DFT results

SnZn₂Te₄ (I4̄, tetragonal)
functional: r2SCAN+D3(BJ)
cell volume (14 atoms): 440.6 Å³

FrSH (I4/m, tetragonal)
functional: r2SCAN+rVV10
cell volume: 641.5 Å³
number of atoms in the cell: 24

Na₃SeH (Pm3̄m, cubic)
functional: PBEsol
cell volume: 90.42 Å³
number of formula units Z: 1
volume per atom: 18.08 Å³

Pd2GaAl (P4/mmm)
functional: r2SCAN
cell volume: 57.36 Å³
number of formula units Z: 1

HfSiTe (P4/nmm)
functional: PBE+D3(BJ)
cell volume: 125.4 Å³
number of formula units Z: 2

Cu₂ScHfSi₂ (P2₁/m, monoclinic)
functional: PET-OMAD-S (machine-learned potential)
cell volume: 180.0 Å³
number of formula units Z: 2

GaAlAs2 (P-4m2)
functional: r2SCAN+rVV10
cell volume: 181.0 Å³
number of atoms in the cell: 8

GaRhCu₂ (P4/mmm, tetragonal)
functional: r2SCAN
cell volume: 50.60 Å³
number of formula units Z: 1